Calculations on V6Cr5Co in Immm with r2SCAN+rVV10, for its lowest face yield a surface energy γ of 2.97 J m⁻² and a work function Φ of 3.75 eV. With r2SCAN, for its lowest face, we obtain for Ti8C5 in R-3m a surface energy γ of 2.08 J m⁻² and a work function Φ of 3.80 eV.